TiSeF8 in Pna21 / r2SCAN+rVV10 / net moment per formula unit: 0.00 μB
La3O10Re2 in No. 12 / r²SCAN / net moment per formula unit: 0.00 μB
Li2NiSnO4 in I-4m2 / r2SCAN+U / net moment per formula unit: 0.00 μB
alpha-CN2Sr in No. 62 / r2SCAN+rVV10 / net moment per formula unit: 0.00 μB
BaMnSb2 in No. 129 / LAK / net moment per formula unit: 0.00 μB
AlNi2Zr in No. 225 / PBE+D3 / net moment per formula unit: 0.00 μB
Ac3AlS7V in No. 173 / r²SCAN / net moment per formula unit: 0.00 μB
Ag2Cu2Rh3 in No. 38 / r2SCAN+D3(BJ)-ATM / net moment per formula unit: 0.44 μB
C16Nb7ScZr8 in No. 2 / r²SCAN / net moment per formula unit: 0.00 μB
CoFe5 in No. 12 / r²SCAN / net moment per formula unit: 15.05 μB
BaSb in No. 62 / PBE / net moment per formula unit: 0.00 μB
CuLiO in No. 139 / HSE06 / net moment per formula unit: 0.00 μB
AuInTe2 in No. 122 / r2SCAN+rVV10 / net moment per formula unit: 0.00 μB
O6UV2 in No. 12 / PBEsol (remark: another spin order may be lower) / net moment per formula unit: 4.00 μB
BrNO2 in No. 62 / HSE06+D3 / net moment per formula unit: 0.00 μB
FeOSeYb in No. 186 / r²SCAN / net moment per formula unit: 0.00 μB